{"compound": "ScCu4In", "space_group": "F-43m", "system": "conduction electrons", "method": "r2SCAN + spin-orbit coupling", "remark": "The undoped crystal's own electrons and holes change the coefficient by 10 μV/K or more up to 10²⁰ per cm³ at 300 K, up to 10²⁰ at 600 K and up to 10²⁰ at 900 K, and the second set's often at heavier doping and lower temperature too. Those values, of which some even have their sign reversed, hang on the overlap, and on giving electrons and holes the same relaxation time. r2SCAN can close a real gap. HSE06 gives these bands no gap", "maximum PF/τ at 300 K [×10¹⁰ W/(m K² s)]": 6.0, "maximum PF/τ at 600 K [×10¹⁰ W/(m K² s)]": 20, "maximum PF/τ at 900 K [×10¹⁰ W/(m K² s)]": 33}
{"compound": "Sr2ZnF6", "space_group": "Cmce", "system": "conduction electrons", "method": "HSE06 + spin-orbit coupling", "maximum PF/τ at 300 K [×10¹⁰ W/(m K² s)]": 3.2, "maximum PF/τ at 600 K [×10¹⁰ W/(m K² s)]": 8.8, "maximum PF/τ at 900 K [×10¹⁰ W/(m K² s)]": 15}
{"compound": "KScS2", "space_group": "R-3m", "system": "holes", "method": "HSE06 + spin-orbit coupling", "maximum PF/τ at 300 K [×10¹⁰ W/(m K² s)]": 11, "maximum PF/τ at 600 K [×10¹⁰ W/(m K² s)]": 26, "maximum PF/τ at 900 K [×10¹⁰ W/(m K² s)]": 39}
{"compound": "primitive-mixed CuAu copper zinc tin sulfide", "system": "conduction electrons", "method": "HSE06 + spin-orbit coupling", "max. power factor/τ (Seebeck magnitude ≥ 100 μV/K, T = 300 K) [×10¹⁰ W/(m K² s)]": 3.3}